Simulation summary

At the r²SCAN with spin–orbit coupling level, holes in Cu4HfTe4 (space group I-42m) (remark: The undoped crystal's own electrons and holes change the coefficient by 10 μV/K or more up to 10¹⁸ per cm³ at 900 K, and the second set's often at heavier doping and lower temperature too. Those values hang on the gap, and on giving electrons and holes the same relaxation time. r2SCAN usually makes a gap too narrow. HSE06 gives these bands a gap of 1.88 eV) shows a peak τ-scaled power factor σS²/τ at 300 K under the constraint abs(S) ≥ 100 μV K⁻¹ of 9.0 ×10¹⁰ W/(m K² s).
At the r²SCAN with spin–orbit coupling level, electrons in Sr2BiInO6 (space group P21/c) shows a maximum S²σ/τ at 900 K of 15 ×10¹⁰ W/(m K² s).
According to HSE06 with spin–orbit coupling, electrons in CdGaPS (space group R3m) has a maximum S²σ/τ at 300 K of 1.5 ×10¹⁰ W/(m K² s), a maximum S²σ/τ at 600 K of 5.2 ×10¹⁰ W/(m K² s) and a maximum S²σ/τ at 900 K of 18 ×10¹⁰ W/(m K² s).
At the r²SCAN with spin–orbit coupling level, electrons in Cu2InAlTe4 (space group I-42m) (remark: The undoped crystal's own electrons and holes change the coefficient by 10 μV/K or more up to 10¹⁸ per cm³ at 600 K and up to 10¹⁹ at 900 K, and the second set's often at heavier doping and lower temperature too. Those values hang on the gap, and on giving electrons and holes the same relaxation time. r2SCAN usually makes a gap too narrow. HSE06 gives these bands a gap of 1.00 eV) shows a peak τ-scaled power factor σS²/τ at 600 K under the constraint abs(S) ≥ 100 μV K⁻¹ of 14 ×10¹⁰ W/(m K² s).
According to r²SCAN with spin–orbit coupling, electrons in α-BaHf(PO4)2 has a maximum S²σ/τ at 300 K of 12 ×10¹⁰ W/(m K² s), a maximum S²σ/τ at 600 K of 21 ×10¹⁰ W/(m K² s) and a maximum S²σ/τ at 900 K of 24 ×10¹⁰ W/(m K² s).
At the r²SCAN with spin–orbit coupling level, electrons in ZnGe2F6 (space group C2/c) shows a maximum S²σ/τ at 300 K of 24 ×10¹⁰ W/(m K² s), a maximum S²σ/τ at 600 K of 38 ×10¹⁰ W/(m K² s) and a maximum S²σ/τ at 900 K of 41 ×10¹⁰ W/(m K² s).
According to HSE06 with spin–orbit coupling, electrons in orthorhombic NaTaO3 (space group Pnma) has a peak τ-scaled power factor σS²/τ at 300 K under the constraint abs(S) ≥ 100 μV K⁻¹ of 21 ×10¹⁰ W/(m K² s).
At the r²SCAN with spin–orbit coupling level, electrons in AgCu2AsS4 (space group I-42m) (remark: The undoped crystal's own electrons and holes change the coefficient by 10 μV/K or more up to 10¹⁸ per cm³ at 600 K and up to 10¹⁹ at 900 K, and the second set's often at heavier doping and lower temperature too. Those values hang on the gap, and on giving electrons and holes the same relaxation time. r2SCAN usually makes a gap too narrow. HSE06 gives these bands a gap of 1.21 eV) shows a peak τ-scaled power factor σS²/τ at 300 K under the constraint abs(S) ≥ 100 μV K⁻¹ of 6.0 ×10¹⁰ W/(m K² s).
At the r²SCAN with spin–orbit coupling level, holes in sillenite Bi12GeO20 shows a maximum S²σ/τ at 300 K of 10 ×10¹⁰ W/(m K² s), a maximum S²σ/τ at 600 K of 20 ×10¹⁰ W/(m K² s) and a maximum S²σ/τ at 900 K of 23 ×10¹⁰ W/(m K² s).
According to HSE06 with spin–orbit coupling, electrons in Zn4B6O12Te (space group I-43m) has a maximum S²σ/τ at 300 K of 2.7 ×10¹⁰ W/(m K² s), a maximum S²σ/τ at 600 K of 7.3 ×10¹⁰ W/(m K² s) and a maximum S²σ/τ at 900 K of 13 ×10¹⁰ W/(m K² s).
According to r²SCAN with spin–orbit coupling, holes in Tl3VSe4 (space group I-43m) has a maximum S²σ/τ at 300 K of 37 ×10¹⁰ W/(m K² s), a maximum S²σ/τ at 600 K of 58 ×10¹⁰ W/(m K² s) and a maximum S²σ/τ at 900 K of 70 ×10¹⁰ W/(m K² s).
According to r²SCAN with spin–orbit coupling, electrons in Rb3PtH5 (space group P4/mbm) has a maximum S²σ/τ at 300 K of 16 ×10¹⁰ W/(m K² s), a maximum S²σ/τ at 600 K of 30 ×10¹⁰ W/(m K² s) and a maximum S²σ/τ at 900 K of 38 ×10¹⁰ W/(m K² s).
According to r²SCAN with spin–orbit coupling, electrons in CsIO3 (space group R3m) has a peak τ-scaled power factor σS²/τ at 300 K under the constraint abs(S) ≥ 100 μV K⁻¹ of 3.2 ×10¹⁰ W/(m K² s), a peak τ-scaled power factor σS²/τ at 600 K under the constraint abs(S) ≥ 100 μV K⁻¹ of 9.7 ×10¹⁰ W/(m K² s) and a peak τ-scaled power factor σS²/τ at 900 K under the constraint abs(S) ≥ 100 μV K⁻¹ of 27 ×10¹⁰ W/(m K² s).
According to HSE06 with spin–orbit coupling, electrons in Au2SeS (space group Cm) has a maximum S²σ/τ at 300 K of 8.7 ×10¹⁰ W/(m K² s), a maximum S²σ/τ at 600 K of 24 ×10¹⁰ W/(m K² s) and a maximum S²σ/τ at 900 K of 41 ×10¹⁰ W/(m K² s).
At the HSE06 with spin–orbit coupling level, electrons in Ta4Co5As5 (space group I-4) shows a maximum S²σ/τ at 300 K of 22 ×10¹⁰ W/(m K² s), a maximum S²σ/τ at 600 K of 50 ×10¹⁰ W/(m K² s) and a maximum S²σ/τ at 900 K of 73 ×10¹⁰ W/(m K² s).
According to HSE06 with spin–orbit coupling, holes in Cu2SiSeS2 (space group Imm2) has a maximum S²σ/τ at 300 K of 11 ×10¹⁰ W/(m K² s), a maximum S²σ/τ at 600 K of 21 ×10¹⁰ W/(m K² s) and a maximum S²σ/τ at 900 K of 31 ×10¹⁰ W/(m K² s).
At the HSE06 with spin–orbit coupling level, electrons in Sr3ScRhO6 (space group R-3c) shows a maximum S²σ/τ at 300 K of 15 ×10¹⁰ W/(m K² s), a maximum S²σ/τ at 600 K of 21 ×10¹⁰ W/(m K² s) and a maximum S²σ/τ at 900 K of 21 ×10¹⁰ W/(m K² s).
According to HSE06 with spin–orbit coupling, electrons in antiperovskite Na3OCl has a maximum S²σ/τ at 300 K of 2.6 ×10¹⁰ W/(m K² s), a maximum S²σ/τ at 600 K of 7.1 ×10¹⁰ W/(m K² s) and a maximum S²σ/τ at 900 K of 13 ×10¹⁰ W/(m K² s).
At the r²SCAN with spin–orbit coupling level, holes in Li2ZrF6 (space group C2/c) (remark: The holes are so heavy that they may hop rather than move in bands, which the calculation assumes) shows a maximum S²σ/τ at 300 K of 10 ×10¹⁰ W/(m K² s), a maximum S²σ/τ at 600 K of 12 ×10¹⁰ W/(m K² s) and a maximum S²σ/τ at 900 K of 11 ×10¹⁰ W/(m K² s).
At the r²SCAN with spin–orbit coupling level, electrons in elpasolite Cs2NaBiF6 (space group Fm-3m) shows a maximum S²σ/τ at 300 K of 5.3 ×10¹⁰ W/(m K² s), a maximum S²σ/τ at 600 K of 11 ×10¹⁰ W/(m K² s) and a maximum S²σ/τ at 900 K of 13 ×10¹⁰ W/(m K² s).
At the r²SCAN with spin–orbit coupling level, holes in Sr3Ga3Ge2TaO14 (space group P321) (remark: The holes are so heavy that they may hop rather than move in bands, which the calculation assumes) shows a maximum S²σ/τ at 300 K of 13 ×10¹⁰ W/(m K² s), a maximum S²σ/τ at 600 K of 13 ×10¹⁰ W/(m K² s) and a maximum S²σ/τ at 900 K of 12 ×10¹⁰ W/(m K² s).
At the HSE06 with spin–orbit coupling level, electrons in Mg6HfO8 (space group Fm-3m) shows a maximum S²σ/τ at 300 K of 2.5 ×10¹⁰ W/(m K² s), a maximum S²σ/τ at 600 K of 7.0 ×10¹⁰ W/(m K² s) and a maximum S²σ/τ at 900 K of 13 ×10¹⁰ W/(m K² s).
According to r²SCAN with spin–orbit coupling, electrons in AuAsTe (space group Pca21) (remark: The undoped crystal's own electrons and holes change the coefficient by 10 μV/K or more up to 10¹⁸ per cm³ at 600 K and up to 10¹⁹ at 900 K, and the second set's often at heavier doping and lower temperature too. Those values hang on the gap, and on giving electrons and holes the same relaxation time. r2SCAN usually makes a gap too narrow. HSE06 gives these bands a gap of 0.72 eV) has a maximum S²σ/τ at 300 K of 12 ×10¹⁰ W/(m K² s), a maximum S²σ/τ at 600 K of 37 ×10¹⁰ W/(m K² s) and a maximum S²σ/τ at 900 K of 60 ×10¹⁰ W/(m K² s).
According to r²SCAN with spin–orbit coupling, holes in Zr2N2Se (space group P63/mmc) (remark: The undoped crystal's own electrons and holes change the coefficient by 10 μV/K or more up to 10¹⁸ per cm³ at 600 K and up to 10¹⁹ at 900 K, and the second set's often at heavier doping and lower temperature too. Those values hang on the gap, and on giving electrons and holes the same relaxation time. r2SCAN usually makes a gap too narrow) has a maximum S²σ/τ at 300 K of 4.3 ×10¹⁰ W/(m K² s) and a maximum S²σ/τ at 900 K of 27 ×10¹⁰ W/(m K² s).
According to r²SCAN with spin–orbit coupling, electrons in 2H-MoSeS (remark: The undoped crystal's own electrons and holes change the coefficient by 10 μV/K or more up to 10¹⁸ per cm³ at 900 K, and the second set's often at heavier doping and lower temperature too. Those values hang on the gap, and on giving electrons and holes the same relaxation time. r2SCAN usually makes a gap too narrow. HSE06 gives these bands a gap of 1.35 eV) has a maximum S²σ/τ at 300 K of 30 ×10¹⁰ W/(m K² s), a maximum S²σ/τ at 600 K of 72 ×10¹⁰ W/(m K² s) and a maximum S²σ/τ at 900 K of 100 ×10¹⁰ W/(m K² s).
At the HSE06 with spin–orbit coupling level, holes in ZnGaAlSe4 (space group I-4) shows a maximum S²σ/τ at 300 K of 9.3 ×10¹⁰ W/(m K² s), a maximum S²σ/τ at 600 K of 32 ×10¹⁰ W/(m K² s) and a maximum S²σ/τ at 900 K of 54 ×10¹⁰ W/(m K² s).
At the HSE06 with spin–orbit coupling level, electrons in defect zincblende Si3P4 shows a maximum S²σ/τ at 300 K of 9.2 ×10¹⁰ W/(m K² s), a maximum S²σ/τ at 600 K of 29 ×10¹⁰ W/(m K² s) and a maximum S²σ/τ at 900 K of 62 ×10¹⁰ W/(m K² s).
At the HSE06 with spin–orbit coupling level, electrons in Hf2ZrPd4Sb4 (space group I-42m) shows a maximum S²σ/τ at 300 K of 16 ×10¹⁰ W/(m K² s), a maximum S²σ/τ at 600 K of 48 ×10¹⁰ W/(m K² s) and a maximum S²σ/τ at 900 K of 80 ×10¹⁰ W/(m K² s).
According to r²SCAN with spin–orbit coupling, electrons in Cu3PSe4 (space group I-42m) (remark: The undoped crystal's own electrons and holes change the coefficient by 10 μV/K or more up to 10¹⁸ per cm³ at 300 K, up to 10¹⁹ at 600 K and up to 10²⁰ at 900 K, and the second set's often at heavier doping and lower temperature too. Those values hang on the gap, and on giving electrons and holes the same relaxation time. r2SCAN usually makes a gap too narrow. HSE06 gives these bands a gap of 0.89 eV) has a peak τ-scaled power factor σS²/τ at 600 K under the constraint abs(S) ≥ 100 μV K⁻¹ of 15 ×10¹⁰ W/(m K² s).
At the HSE06 with spin–orbit coupling level, holes in Ca2CrN3 (space group P-1) shows a maximum S²σ/τ at 300 K of 15 ×10¹⁰ W/(m K² s), a maximum S²σ/τ at 600 K of 21 ×10¹⁰ W/(m K² s) and a maximum S²σ/τ at 900 K of 20 ×10¹⁰ W/(m K² s).
According to HSE06 with spin–orbit coupling, electrons in Sc2Rh5SiB2 (space group P4/mbm) has a maximum S²σ/τ at 300 K of 2.2 ×10¹⁰ W/(m K² s), a maximum S²σ/τ at 600 K of 7.9 ×10¹⁰ W/(m K² s) and a maximum S²σ/τ at 900 K of 16 ×10¹⁰ W/(m K² s).
At the r²SCAN with spin–orbit coupling level, electrons in C6H4Ag2N4 (space group P21/c) shows a maximum S²σ/τ at 300 K of 6.7 ×10¹⁰ W/(m K² s), a maximum S²σ/τ at 600 K of 13 ×10¹⁰ W/(m K² s) and a maximum S²σ/τ at 900 K of 18 ×10¹⁰ W/(m K² s).